First-principles data

orthorhombic CuMgSb (space group Pnma, no. 62) by r²SCAN -> unit cell volume (12 atoms) 234.2 Å³, volume per atom 19.52 Å³
Li2CoSn5 (space group I212121) by r²SCAN -> cell volume V 746.2 Å³, number of formula units Z 4
cubic Pb2K2O3 (space group I213, no. 199) by vdW-DF3-opt2 -> volume of the conventional unit cell (Z = 4) 588.7 Å³, volume per atom 21.02 Å³
Cu2HgMnS4 (space group I-42m) by r²SCAN -> conventional cell volume 317.0 Å³, number of formula units Z 2
TiWTaC (space group P-6m2) by PET-OMAD-S (machine-learned potential) -> volume of the conventional unit cell 110.8 Å³, number of atoms in the cell 8
monoclinic KBr2Cl (space group Cm, no. 8) by r2SCAN+rVV10 -> volume of the conventional unit cell (8 atoms) 253.4 Å³
trigonal HgCs4TeF4 (space group P3m1, no. 156) by r²SCAN -> cell volume (30 atoms) 882.3 Å³, volume per atom 29.41 Å³
SrZnAl2S5 (space group C222) by r²SCAN -> volume of the unit cell 3237 Å³, number of formula units Z 16